Simulation summary

Compound	Space group	Functional	Result
Ti$_{3}$SnC	No. 221	r²SCAN+rVV10	unit cell volume 75.15 Å³; number of formula units Z 1
BePdF$_{4}$	No. 82	r2SCAN	cell volume 146.2 Å³; number of atoms in the cell 12